Formula, Space group, System, Theory, Result
olivine lithium tetrabromozincate, -, "neutral Br vacancy, Wyckoff position 4c at (0.41, 0.25, 0.72), Br-rich limit", r²SCAN, formation energy E_f 3.36 eV
trigonal HfLiNaF6, P-31c, -, r²SCAN, absolute value of eQV_zz/h at the lithium nucleus 0.057 MHz; Li NQR frequency ν_NQR (highest line) 0.028 MHz; electric field gradient Vzz at Hf 12.7 ×10²¹ V/m²; asymmetry parameter η of the Hf EFG tensor 0.00; absolute value of eQV_zz/h at the hafnium nucleus 1035 MHz; Hf NQR frequency ν_NQR (highest line) 222 MHz
orthorhombic NbBa3F10, Cmcm, at 300 kelvin, r²SCAN, upper cut-off frequency enclosing 50% of the integrated spectral thermal conductivity κ(ω) 44 cm^-1; upper cut-off frequency enclosing 90% of the integrated spectral thermal conductivity κ(ω) 321 cm^-1
orthorhombic Sn8AlCa4, Pmm2, -, r²SCAN, ΔHf -0.39 eV/atom
cubic SnIrScMg, F-43m, -, MACE-MPA-0 (machine-learned potential), frequency of the lowest Γ-point optical mode (negative values denote imaginary frequencies) 88.23 cm^-1
monoclinic IrYSr2O6, P2_1/c, -, r²SCAN, modulus of rigidity 59 GPa
tetragonal NiUAs2, P4/nmm, -, r²SCAN, electronic DOS at the Fermi energy 0.58 per eV per atom
η-Zn2Mg(0001) surface, P6_3/mmc, "terminated by a half layer of Mg, with 3 Zn beneath", r²SCAN, work function φ 3.59 eV